Crystal, Symmetry, Case, Method, Result
InAl5N4As2, R3, +2.4% biaxial strain in the (0001) plane, r2SCAN, ε(0) 13.1
NaFeNbSe3, P21/m, -, r2SCAN, energy above the convex hull 21 meV atom⁻¹; cohesive energy 4.23 eV per atom; D_calc 5.38 g cm⁻³